tetragonal ErBi₂O₄I (space group P4/mmm) / GW (G0W0 from r2SCAN) (remark: 4f levels left out) / calculated band gap E$_g$: 2.75 eV
Pd7Sn (space group Fm-3m) / r2SCAN / shear modulus μ: 43.6 GPa / E: 121 GPa / Poisson's ratio σ: 0.39 / ρ$_{calc}$: 11.6 g/cm^3 / inverse volume compressibility: 176 GPa / universal elastic anisotropy index: 2.0
Zr3O3N2 (space group Cm), (010) surface, ending in Zr3O3N2 over Zr3O3N2, from the bulk band edges / r2SCAN / surface ionisation energy: 5.34 eV
SrCeMoN4 (space group P21/m) / r2SCAN / formation energy: -1.09 eV per atom
intermetallic MgFePt$_6$ (space group P4/mmm) / r2SCAN / logarithmic volume derivative of the magnetic moment: 0.78 / inverse volume compressibility: 225 GPa
zirconium molybdenum oxide (ZrMo$_2$O$_8$) (space group C2/m), native molybdenum interstitial / r2SCAN+rVV10 with HSE06 band edges (remark: further charges may be stable) / E(6+/5+) - E$_{VBM}$: 1.38 eV / E$_{CBM}$ - E(6+/5+): 2.91 eV / E(5+/4+) - E$_{VBM}$: 1.99 eV / E$_{CBM}$ - E(5+/4+): 2.30 eV / E(4+/3+) - E$_{VBM}$: 2.62 eV / E$_{CBM}$ - E(4+/3+): 1.67 eV
calcium palladium phosphide (CaPd$_2$P$_2$) (space group P4/mmm) / r2SCAN / Ca-site V$_{zz}$: -1.07 ×10²¹ V/m² / EFG asymmetry (Ca): 0.00 / magnitude of C$_Q$(Ca): 1.06 MHz / highest pure quadrupole resonance frequency of calcium: 0.226 MHz / P-site V$_{zz}$: 6.19 ×10²¹ V/m² / EFG asymmetry (P): 0.00
In$_4$ZnAs$_4$S (space group R3m) / r2SCAN / cell volume per atom: 26.9 Å3/atom
barium nickel antimonide (BaNi$_3$Sb$_2$) (space group C2/m) / r2SCAN / 450 nm reflectance: 35 % / 550 nm reflectance: 39 % / 633 nm reflectance: 44 % / 650 nm reflectance: 44 %
lead bismuth indium sulfide (Pb$_2$BiInS$_5$) (space group Cmc2$_1$) / r2SCAN+rVV10 / occupation n_6s per Pb atom: 1.9 / centroid of the occupied Pb 6s PDOS (E$_{VBM}$ = 0): -7.00 eV / occupation n_6p per Pb atom: 1.5 / occupation n_6s per Bi atom: 2.0 / centroid of the occupied Bi 6s PDOS (E$_{VBM}$ = 0): -9.81 eV / occupation n_6p per Bi atom: 2.2
MnNi6As (space group P4/mmm) / r2SCAN / magnitude of C$_Q$(As): 13.2 MHz / highest pure quadrupole resonance frequency of arsenic: 6.61 MHz
rubidium thallium tin iodide (RbTlSnI$_4$) (space group I4mm) / r2SCAN+SOC / energy separation of the spin-split valence bands: 7 meV / conduction-band spin splitting: 6 meV / spin-splitting coefficient α$_{CB}$: 0.54 eV Å